Boltzmann equation in the hybrid HSE06, with Hg's mass set to 107.9 predicts that copper mercury gallium sulfide (CuHg₂GaS₄) (space group I4̄, tetragonal) (temperature: 300, mass of: Hg, mass: 107.9) has an orientationally averaged κph at T = 300 K from the BTE with HSE06 force constants and an artificial mass for one element of 2.09 W/(m·K), a phonon thermal conductivity κph in the best heat-conducting direction at 300 K from HSE06 Boltzmann transport, with the mass of one atomic species altered of 2.14 W/(m·K), a lattice thermal conductivity along the least conductive direction at 300 K (BTE, HSE06, atomic mass of one element changed) of 1.99 W/(m·K), a κL,max/κL,min at 300 K (HSE06 phonon BTE, mass of one element altered) of 1.07, a directionally averaged lattice thermal conductivity of the isotopically pure crystal at 300 K from the Boltzmann transport equation using HSE06, with an altered atomic mass for one element of 2.10 W/(m·K) and a phonon ⟨Γ/ω⟩ at 300 K (HSE06, BTE, modified mass for one element) of 3.50 %.